Computed values

Q: What does PET-OMAD-S (machine-learned potential) give for CdWN$_{2}$ (No. 194)?
A: The volume of the conventional unit cell is 89.48 Å³ and the number of formula units Z is 2.

Task: estimate the r²SCAN result for Al$_{3}$BPN$_{3}$ (No. 156).
Answer: unit cell volume (Z = 1) 87.44 Å³ and volume per atom 10.93 Å³

Q: What does optPBE-vdW give for NbSn (No. 198)?
A: The unit-cell volume (8 atoms) is 164.8 Å³ and the volume per atom is 20.60 Å³.

Task: estimate the r²SCAN+U result for Ba$_{3}$BiMnF$_{5}$ (No. 129).
Answer: unit cell volume 447.0 Å³ and number of atoms in the cell 20